Computed values

We ran r²SCAN with spin–orbit coupling on holes in BaSe2 (C2/c) (remark: The undoped crystal's own electrons and holes change the coefficient by 10 μV/K or more up to 10¹⁹ per cm³ at 900 K, and the second set's often at heavier doping and lower temperature too. Those values, of which some even have their sign reversed, hang on the gap, and on giving electrons and holes the same relaxation time. r2SCAN usually makes a gap too narrow. HSE06 gives these bands a gap of 1.58 eV) and found that its Seebeck coefficient at 600 K (doping 1e+18 per cm³) is 718 μV/K, its Seebeck coefficient at 600 K (doping 1e+19 per cm³) is 523 μV/K, its Seebeck coefficient at 600 K (doping 1e+20 per cm³) is 326 μV/K and its Seebeck coefficient at 600 K (doping 1e+21 per cm³) is 134 μV/K.

We ran HSE06 on Ti on Si's site next to a vacancy of N in β-Si3N4 (P63/m) and found that its binding energy (positive if they attract) (Ti_Si(0) + v_N(+3) → Ti_Si–v_N(+3)) is 0.53 eV, its binding energy (positive if they attract) (Ti_Si(0) + v_N(+1) → Ti_Si–v_N(+1)) is 1.00 eV, its binding energy (positive if they attract) (Ti_Si(0) + v_N(0) → Ti_Si–v_N(0)) is 1.98 eV, its binding energy (positive if they attract) (Ti_Si(0) + v_N(-1) → Ti_Si–v_N(-1)) is 2.15 eV, its binding energy (positive if they attract) (Ti_Si(-1) + v_N(-1) → Ti_Si–v_N(-2)) is 1.81 eV and its binding energy (positive if they attract) (Ti_Si(-1) + v_N(-2) → Ti_Si–v_N(-3)) is 1.30 eV.

We ran r²SCAN on WBe12 (I4/mmm) and found that its calculated band gap is 0.00 eV.

We ran PBEsol on a neutral vacancy on the In sublattice (next to 3 S and 3 Te) in Ge1 In2 S1 Te2 (No. 156) (24-site supercell) and found that its density of states within about 0.4 eV of the Fermi level is 0.333 states/eV per atom.

We ran r²SCAN+U on Cr4 Cu3 O12 Zn1 (No. 204) and found that its field gradient's asymmetry (Cr) is 0.00, its quadrupole coupling size (Cr) is 0.267 MHz, its highest NQR line (Cr) is 0.134 MHz, its field gradient Vzz (O) is -7.15 ×10²¹ V/m², its field gradient's asymmetry (O) is 0.84 and its quadrupole coupling size (O) is 4.43 MHz.

We ran PBEsol+U on Cd5 S1 Te5 Zn1 (No. 25) and found that its hole mass (harmonic mean over directions) is 0.146 m_e.

We ran r²SCAN on Sc2NiSi (P21/m) and found that its resistivity times mean free path along worst axis is 192 ×10⁻¹⁶ Ω m².

We ran PBEsol on ordered Sc0.25In0.5Al0.25N (No. 65) (at p = 1.5 GPa) and found that its calculated band gap is 1.10 eV.

We ran r²SCAN+rVV10 on UIBrF (R3m) and found that its hole mass (in the ab plane) is 26 m_e.

We ran r²SCAN on Ag2 Cu1 Pd3 (No. 164) and found that its field gradient Vzz (Cu) is -1.92 ×10²¹ V/m², its field gradient's asymmetry (Cu) is 0.00, its quadrupole coupling size (Cu) is 10.2 MHz, its highest NQR line (Cu) is 5.11 MHz, its field gradient Vzz (Ag) is -2.97 ×10²¹ V/m² and its field gradient's asymmetry (Ag) is 0.00.

When C36H36N2Si2 (No. 2) is calculated with r²SCAN+rVV10, the bulk over shear modulus is 3.20, the longitudinal sound speed is 3.69 km/s, the transverse sound speed is 1.73 km/s, the mean sound speed is 1.95 km/s, the Debye temperature is 271 K and the minimum lattice thermal conductivity is 0.87 W/(m K).

When iron trialuminide (No. 136) is calculated with r²SCAN, the highest mode slope is 5.0 cm-1/GPa, the highest mode Gruneisen parameter is 1.35, the least Gruneisen parameter of modes from 50 cm-1 is -0.8 and the bulk modulus is 119 GPa.